Compound  Symmetry  Functional  Remark  Magnetic moment [μB/formula unit]
hexagonal intermetallic Hf9Re4Sn  P6_3/mmc, #194  r²SCAN  -  0.00
monoclinic CoC2N2SeS  Cm, #8  optB86b-vdW  another spin order may be lower  1.01
ScNi2As  P63/mmc  r²SCAN  -  0.4
orthorhombic ScHf2N (scandium hafnium nitride)  Immm, #71  r²SCAN  -  0.00
EuAgGa3  I4mm  r²SCAN  not the ground state  6.90
BeHfTe  P4/nmm  r²SCAN  -  0.00
orthorhombic Ca2CrPO6  Cmc2_1, #36  PBE+U  -  0.00
Ta2VRu3B3  Pmma  GGA-PBE  -  0.13
monoclinic Cu2Se3 (copper selenide)  C2/c, #15  HSE  -  0.00
monoclinic Na18PtV5Cl36 (sodium platinum vanadium chloride)  P2, #3  HSE  the magnetic order is undecided  11.00
orthorhombic intermetallic CoPt3Ni2Ta3  Imm2, #44  GGA-PBEsol  doubtful: the cell isn't fully relaxed  0.00
hexagonal SrGaGe (strontium gallium germanide)  P6_3/mmc, #194  r2SCAN+rVV10  -  0.00